Crystal, Space group, Method, Result
RuGa2, Fddd, r²SCAN, density-of-states mass of conduction electrons 3.7 m_e; electron effective density of states (Nc) at 300 K 1.8e+20 cm⁻³; splitting between the lowest and second-lowest conduction bands 0.24 eV; hole effective mass 0.21 m_e; density-of-states mass md* for holes 0.21 m_e; VB effective density of states at 300 K 2.5e+18 cm⁻³
BiCu3Cr4O12, Im-3, r²SCAN+U, density-of-states mass of conduction electrons 8.0 m_e; electron effective density of states (Nc) at 300 K 5.7e+20 cm⁻³; energy separation to the next conduction band of the same spin 0.00 eV; hole effective mass 3.7 m_e; density-of-states mass md* for holes 3.9 m_e; VB effective density of states at 300 K 1.9e+20 cm⁻³
C15H13Cl4N3Zn, Imm2, r²SCAN+rVV10, density-of-states mass of conduction electrons 1.4 m_e; electron effective density of states (Nc) at 300 K 4.1e+19 cm⁻³; splitting between the lowest and second-lowest conduction bands 0.27 eV; hole effective mass 1.5 m_e; density-of-states mass md* for holes 6.5 m_e; VB effective density of states at 300 K 4.2e+20 cm⁻³
Mn4O12RaSr3, P-6m2, r²SCAN+U, density-of-states mass of conduction electrons 6.1 m_e; electron effective density of states (Nc) at 300 K 3.8e+20 cm⁻³; energy separation to the next conduction band of the same spin 0.00 eV; hole effective mass 4.2 m_e; density-of-states mass md* for holes 3.4 m_e; VB effective density of states at 300 K 1.5e+20 cm⁻³
F4MgSn, C2/c, r²SCAN, density-of-states mass of conduction electrons 0.60 m_e; electron effective density of states (Nc) at 300 K 1.2e+19 cm⁻³; splitting between the lowest and second-lowest conduction bands 0.69 eV; hole effective mass 2.8 m_e; density-of-states mass md* for holes 4.5 m_e; VB effective density of states at 300 K 2.4e+20 cm⁻³
Cl4H2HoNd, P-6m2, r²SCAN+rVV10, density-of-states mass of conduction electrons 6.8 m_e; electron effective density of states (Nc) at 300 K 4.5e+20 cm⁻³; splitting between the lowest and second-lowest conduction bands 0.00 eV; hole effective mass 4.3 m_e; density-of-states mass md* for holes 4.9 m_e; VB effective density of states at 300 K 2.7e+20 cm⁻³
cubic Ag3O4P, -, r²SCAN, density-of-states mass of conduction electrons 0.40 m_e; electron effective density of states (Nc) at 300 K 6.4e+18 cm⁻³; splitting between the lowest and second-lowest conduction bands 3.47 eV; hole effective mass 1.7 m_e; density-of-states mass md* for holes 3.4 m_e; VB effective density of states at 300 K 1.6e+20 cm⁻³
CaMoO6Y2, P1, r²SCAN+U, density-of-states mass of conduction electrons 10 m_e; electron effective density of states (Nc) at 300 K 8.2e+20 cm⁻³; energy separation to the next conduction band of the same spin 0.95 eV; hole effective mass 16 m_e; density-of-states mass md* for holes 14 m_e; VB effective density of states at 300 K 1.3e+21 cm⁻³